DFT results

Q: What does DFT (LDA) give for In4SnO8 (C2/m) (remark: doubtful: it relaxed to a cell whose proportions differ from the given one's by over 8%)?
A: The cell volume V (Z = 2) is 348.4 Å³ and the volume per atom is 13.40 Å³.

Q: What does r2SCAN+rVV10 give for CuSn3O4 (P4mm)?
A: The volume of the unit cell (Z = 2) is 259.6 Å³.